Bi2PdZrO6 (C2, #5), aluminum-for-zirconium substitution (AlZr), in the growth that favours it most
functional: r2SCAN with HSE06 band edges
remark: further charges may be stable
formation energy with the Fermi level at midgap: -0.06 eV

Cd3BeS4 (P-43m, #215), antisite sulfur on the cadmium sublattice (SCd), in the growth that favours it most
functional: r2SCAN with HSE06 band edges
remark: further charges may be stable
formation energy with the Fermi level at midgap: 1.72 eV

LiNbO3-type magnesium titanate, magnesium-site vacancy (VMg), in the growth that favours it most
functional: r2SCAN with HSE06 band edges
formation energy with the Fermi level at midgap: 1.83 eV

InSiTe (R-3m), Te vacancy, in the growth that favours it most
functional: r2SCAN+rVV10 with HSE06 band edges
formation energy with the Fermi level at midgap: 0.63 eV

zirconium disulfide (P63mc, #186), interstitial lithium (Li(i)), in the growth that favours it most
functional: r2SCAN+rVV10 with HSE06 band edges
formation energy with the Fermi level at midgap: -0.67 eV

Li8N2Se (I41md), Ce on Li's site, site 4a at 0 0 0.42, in the growth that favours it most
functional: r2SCAN with HSE06 band edges
formation energy with the Fermi level at midgap: 2.54 eV

chalcopyrite ZnSiSb2, oxygen-for-antimony substitution (OSb), in the growth that favours it most
functional: r2SCAN+rVV10 with HSE06 band edges
remark: further charges may be stable
formation energy with the Fermi level at midgap: 2.80 eV

rubidium dihydrogen phosphite (P21/c, #14), terbium-for-rubidium substitution (TbRb), site 4e at 0.05 0.02 0.23, in equilibrium with the phases into which the crystal would decompose
functional: r2SCAN with HSE06 band edges
remark: further charges may be stable
formation energy with the Fermi level at midgap: 2.60 eV

HfSnS3 (Pnma, #62), antisite hafnium on the tin sublattice (HfSn), in the growth that favours it most
functional: r2SCAN+rVV10 with HSE06 band edges
remark: further charges may be stable
formation energy with the Fermi level at midgap: 1.69 eV

Y2OS2 (P21/c), F on O's site, in the growth that favours it most
functional: r2SCAN with HSE06 band edges
remark: further charges may be stable
formation energy with the Fermi level at midgap: -0.45 eV

Y4Si2O7S3 (I41/amd, #141), yttrium-site vacancy (VY), site 16h at 0 0.01 0.34, in the growth that favours it most
functional: r2SCAN with HSE06 band edges
remark: further charges may be stable
formation energy with the Fermi level at midgap: 0.13 eV

Mg2Ge3O8 (C2/m, #12), germanium-site vacancy (VGe), site 2a at 0 0 0, in the growth that favours it most
functional: r2SCAN with HSE06 band edges
formation energy with the Fermi level at midgap: 6.08 eV

RhSb2 (P21/c), Se on Sb's site, site 4e at 0.16 0.14 0.83, in the growth that favours it most
functional: r2SCAN with HSE06 band edges
formation energy with the Fermi level at midgap: 0.36 eV

KTaS5 (P21/c, #14), arsenic-for-sulfur substitution (AsS), site 4e at 0.45 0.08 0.05, in the growth that favours it most
functional: r2SCAN with HSE06 band edges
formation energy with the Fermi level at midgap: 1.79 eV

La4Si2O7S3 (I41/amd, #141), lanthanum-site vacancy (VLa), site 16h at 0 0.01 0.34, in the growth that favours it most
functional: r2SCAN with HSE06 band edges
formation energy with the Fermi level at midgap: 0.28 eV

InAlP2 (I-42d), Tb on In's site, in the growth that favours it most
functional: r2SCAN with HSE06 band edges
formation energy with the Fermi level at midgap: 1.70 eV